* monoclinic SnWO₄ [P2/c, monoclinic]: r2SCAN meta-GGA electric field gradient Vzz at Sn -13.7 ×10²¹ V/m², Sn-site field-gradient asymmetry parameter 0.57, electric field gradient Vzz at W 16.5 ×10²¹ V/m², W-site field-gradient asymmetry parameter 0.47